{"formula": "BaBe2O7Si2", "sg": "Pmn21", "xc": "r2SCAN meta-GGA", "calculated electronic band gap [eV]": 6.62}
{"formula": "Au2GeNiO4", "sg": "P2/m", "xc": "r²SCAN+U", "Neel temperature [K]": 19, "magnetic ordering temperature in the mean-field approximation [K]": 34, "TCW [K]": -2.3, "energy span of the magnon dispersion [meV]": 15, "maximum magnon velocity [km s⁻¹]": 3.6, "slowest magnon speed [km s⁻¹]": 0.65}
{"formula": "titanium diantimonide", "sg": "I4/mcm", "xc": "r²SCAN+rVV10", "calculated electronic band gap [eV]": 0.00}
{"formula": "Zn2SiO4", "sg": "I-42d", "experiment": "Zn2SiO4 (willemite, R-3): band gap = 5.4 eV, density = 4 g/cm³", "xc": "HSE06 hybrid DFT", "calculated Eg^dir [eV]": 4.76, "volumetric mass density [g/cm³]": 4.63, "decomposition energy (negative if stable) [meV atom⁻¹]": 26}
{"formula": "AsCdSbSn", "sg": "R3m", "xc": "r²SCAN+rVV10", "λ at the reflectance dip [nm]": 550, "reflectivity at the dip wavelength [%]": 36}
{"formula": "SrNb3O6", "sg": "P-6", "xc": "r2SCAN meta-GGA", "volumetric mass density [g/cm³]": 5.37, "decomposition energy (negative if stable) [meV atom⁻¹]": 84, "atomization energy per atom [eV atom⁻¹]": 6.61, "N(EF) [per eV per atom]": 0.19}
{"formula": "Ce6O12Pu", "sg": "R-3", "xc": "r²SCAN+U", "cerium 5d occupation number per atom": 1.3, "DOS-weighted average of E − EF over occupied Ce 5d states [eV]": -4.48, "cerium 4f occupation number per atom": 1.1, "plutonium 6d occupation number per atom": 1.4, "DOS-weighted average of E − EF over occupied Pu 6d states [eV]": -4.75}
{"formula": "P21/c Ca3WO6 (001)/Cm InGa3N4 (010) [wurtzite (11-20)] junction", "xc": "r²SCAN+rVV10", "work of separation [J/m²]": 2.30, "closest atomic contact across the interface [Å]": 1.94, "interface dipole (ID) [eV]": -2.67}
{"formula": "Co2F2O3Se", "sg": "Pnma", "xc": "HSE06 hybrid DFT", "largest magnitude of the magnetisation integrated over one Co-centred atomic sphere [μ_B]": 2.64}
{"formula": "NOSb", "sg": "I212121", "xc": "DFT (PBEsol)", "remark": "doubtful: differences from other cells or methods may come from unequal k-meshes, smearings or other settings", "Grüneisen coefficient at a temperature of 300 K": 0.043}
{"formula": "LaN3Ta", "sg": "Cm", "xc": "r2SCAN meta-GGA", "E_coh with spin-orbit coupling [eV atom⁻¹]": 6.51}
{"formula": "AlAu2U", "sg": "Pnma", "xc": "r2SCAN meta-GGA", "U 6d PDOS at EF (states/eV/U atom)": 0.57, "U 5f PDOS at EF (states/eV/U atom)": 1.20, "Au 5d PDOS at EF (states/eV/Au atom)": 0.085, "Al 3p PDOS at EF (states/eV/Al atom)": 0.42}